Computed values

| Crystal | Space group | Case | Theory | Result |
|---|---|---|---|---|
| LiAcPt2Si2 | P-3m1 | - | r2SCAN | optical reflectivity R at 450 nm 45 %; optical reflectivity R at 550 nm 49 %; optical reflectivity R at 633 nm 48 %; optical reflectivity R at 650 nm 48 % |
| tetragonal Sr4BiAsO | No. 107 | at 300 K | r²SCAN+rVV10 | median MFP of heat-carrying phonons 23 nm; median group velocity v_g of the heat carriers 2.2 km s⁻¹; median lifetime of heat-carrying phonons 11 ps |